{"formula": "hexagonal Hf2GaC", "sg": "P63/mmc, no. 194", "xc": "DFT-HSE06", "cell volume (8 atoms) [Å³]": 130.6, "volume per atom [Å³]": 16.32}
{"formula": "cubic Cs2AgYCl6", "sg": "Fm-3m, no. 225", "xc": "DFT-PBEsol", "unit cell volume (Z = 4) [Å³]": 1181}
{"formula": "rhombohedral In3Al2P2Sb3", "sg": "R3m, no. 160", "xc": "MACE-MPA-0 (machine-learned potential)", "unit cell volume (hexagonal axes) [Å³]": 881.0, "number of formula units Z": 3, "volume per atom [Å³]": 29.37}
{"formula": "triclinic SeS5", "sg": "P1, no. 1", "xc": "MACE-MPA-0+D3(BJ) (machine-learned potential)", "remark": "doubtful: it relaxed to a cell whose proportions differ from the given one's by over 8%", "unit cell volume (6 atoms) [Å³]": 163.8, "volume per atom [Å³]": 27.30}